First-principles data

Formula, Symmetry, Case, Method, Remark, Result
LaSc4Al5, "P4/mmm, #123", -, r²SCAN, -, Drude plasma frequency 2.90 eV; root-mean-square Fermi velocity 3.94 ×10⁵ m/s; electrical resistivity times electron MFP 24.5 ×10⁻¹⁶ Ω m²; plasma frequency along the direction where it is lowest 1.66 eV; ħω_p (max) 3.35 eV; product of bulk resistivity and mean free path (ρ0λ) along the optimal axis 18.9 ×10⁻¹⁶ Ω m²
SrZr4(AsO4)6, "R-3, #148", hole transport, r²SCAN+SOC, "The holes are so heavy that they may hop rather than move in bands, which the calculation assumes", absolute Seebeck coefficient S(T = 900 K) at doping level N = 1e+18 cm⁻³ 861 uV/K; absolute Seebeck coefficient S(T = 900 K) at doping level N = 1e+19 cm⁻³ 663 uV/K; absolute Seebeck coefficient S(T = 900 K) at doping level N = 1e+20 cm⁻³ 464 uV/K; absolute Seebeck coefficient S(T = 900 K) at doping level N = 1e+21 cm⁻³ 267 uV/K
BaYAgTeSe2, "Cmcm, #63", negative charge carriers (e⁻), HSE06+SOC, -, maximum S²σ/τ at 300 K 4.7 ×10¹⁰ W/(m K² s); maximum S²σ/τ at 600 K 12 ×10¹⁰ W/(m K² s); maximum S²σ/τ at 900 K 22 ×10¹⁰ W/(m K² s)
amorphous La0.8Zr0.2O1.6 in contact with 1L MoTe2, -, -, r²SCAN with hybrid band edges, a learned potential made the glass; this method failed its lab check, ΔEc (insulator relative to the semiconductor) 3.114 eV; ΔEv (barrier for holes) 0.988 eV